Calculated properties

At the r2SCAN level, LaMoN3 (space group P21/m) shows a volume of the unit cell (10 atoms) of 168.6 Å³.

According to r2SCAN+rVV10, FrFeF6 (space group R-3m) has a cell volume V (hexagonal axes, 24 atoms) of 412.6 Å³.